Simulation summary

| Compound | Symmetry | Theory | Result |
|---|---|---|---|
| sodium chromium titanium oxide NaCrTiO4 | Imma | r2SCAN+U shifted to the HSE06 gap | refractive index at 589 nm (along a) 2.12; refractive index at 589 nm (along b) 2.07; refractive index at 589 nm (along c) 2.13 |
| Hg3SbBr3 | Pm | r2SCAN+rVV10 shifted to the HSE06 gap | refractive index at 589 nm (along b) 2.54; refractive index at 589 nm (at 47° from a) 2.92; refractive index at 589 nm (at 34° from c) 3.08 |
| C4H2Cl2N4O2 | C2/c | r2SCAN+rVV10 shifted to the HSE06 gap | refractive index at 589 nm (nearly perpendicular to the ab plane) 1.65; refractive index at 589 nm (along b) 1.99; refractive index at 589 nm (at 7° from a) 2.12 |
| C4H14Br2N2 | P21/c | r2SCAN+rVV10 shifted to the HSE06 gap | refractive index at 589 nm (at 15° from a) 1.66; refractive index at 589 nm (along b) 1.67; refractive index at 589 nm (at 12° from c) 1.69 |
| CsRb2Au3 intermetallic | P4/mmm | r2SCAN shifted to the HSE06 gap | refractive index at 589 nm (across c) 3.14; refractive index at 589 nm (along c) 3.27 |
| Sr2HgAsP | Cmc21 | r2SCAN+rVV10 shifted to the HSE06 gap | refractive index at 589 nm (along a) 3.71; refractive index at 589 nm (along b) 3.57; refractive index at 589 nm (along c) 3.63 |
| C10H10Br4I2N2O2U | P-1 | r2SCAN+rVV10 shifted to the HSE06 gap | refractive index at 589 nm (at 39° from c) 1.71; refractive index at 589 nm (at 49° from b) 1.90; refractive index at 589 nm (at 37° from a) 2.11 |
| Li5AgS3 | C2/c | r2SCAN shifted to the HSE06 gap | refractive index at 589 nm (perpendicular to the bc plane) 2.16; refractive index at 589 nm (along b) 2.18; refractive index at 589 nm (along c) 2.20 |
| In2Se2S | I41md | r2SCAN+rVV10 shifted to the HSE06 gap | refractive index at 589 nm (across c) 2.46; refractive index at 589 nm (along c) 2.44 |
| magnesium technetium bromide MgTcBr6 | P-31m | r2SCAN+rVV10 shifted to the HSE06 gap | refractive index at 589 nm (across c) 2.28; refractive index at 589 nm (along c) 2.39 |
| C18H18ClFeN | P-1 | r2SCAN+rVV10 shifted to the HSE06 gap | refractive index at 589 nm (at 36° from a) 1.70; refractive index at 589 nm (at 36° from c) 1.91; refractive index at 589 nm (at 14° from b) 2.00 |
| Ra2CdO2Cl2 | C2/m | r2SCAN+rVV10 shifted to the HSE06 gap | refractive index at 589 nm (at 16° from c) 1.87; refractive index at 589 nm (along b) 1.88; refractive index at 589 nm (at 15° from a) 1.89 |
| AgIr(SO4)2 | C2/m | r2SCAN shifted to the HSE06 gap | refractive index at 589 nm (at 31° from a) 1.85; refractive index at 589 nm (along b) 1.87; refractive index at 589 nm (at 28° from c) 1.91 |
| marcasite-type FeP2 | - | r2SCAN shifted to the HSE06 gap | refractive index at 589 nm (along a) 4.27; refractive index at 589 nm (along b) 4.80; refractive index at 589 nm (along c) 4.08 |
| potassium yttrium plutonium oxide K4YPu3O12 | I4/mmm | r2SCAN shifted to the HSE06 gap | refractive index at 589 nm (across c) 2.36; refractive index at 589 nm (along c) 2.32 |
| lithium calcium indium nitride LiCaInN2 | P21/c | r2SCAN shifted to the HSE06 gap | refractive index at 589 nm (along b) 2.65; refractive index at 589 nm (nearly perpendicular to the ab plane) 2.68; refractive index at 589 nm (at 8° from a) 2.87 |
| SmOI | P4/nmm | r2SCAN+rVV10 shifted to the HSE06 gap | refractive index at 589 nm (across c) 2.23; refractive index at 589 nm (along c) 2.11 |
| KS2AtO8 | C2/m | r2SCAN shifted to the HSE06 gap | refractive index at 589 nm (nearly perpendicular to the bc plane) 1.56; refractive index at 589 nm (along b) 1.85; refractive index at 589 nm (at 6° from c) 1.90 |
| rubidium barium neptunium telluride Rb2BaNpTe4 | P2/m | r2SCAN+rVV10 shifted to the HSE06 gap | refractive index at 589 nm (at 11° from a) 2.25; refractive index at 589 nm (at 29° from c) 2.44; refractive index at 589 nm (along b) 2.96 |